tetragonal Cs2HgSnTe4 in I-42m, (110) face, different surface termination by r²SCAN+rVV10 (remark: may be polar) -> surface energy σ 0.51 J m⁻²
monoclinic KCl2 in C2/m, (010) face, 8.6 Å thick layer by TPSS (remark: doubtful: it includes the strain energy of another functional's geometry) -> surface energy σ 0.24 J m⁻²